Calculated properties

SevenNet-0 (machine-learned potential) gives Ni2PtPd (P4/mmm) a cell volume V of 53.45 Å³ and a number of formula units Z of 1.
rev-vdW-DF2 gives Sb6Se6TeS2 (Cm) a cell volume V of 819.8 Å³ and a number of formula units Z of 2.
r²SCAN predicts that LiPb2IrO6 (R3) has a cell volume V (hexagonal axes, Z = 3) of 377.4 Å³ and a volume per atom of 12.58 Å³.
SevenNet-l3i5 (machine-learned potential) predicts that Ca2CdO3 (Immm) has a cell volume V (12 atoms) of 167.5 Å³ and a volume per atom of 13.96 Å³.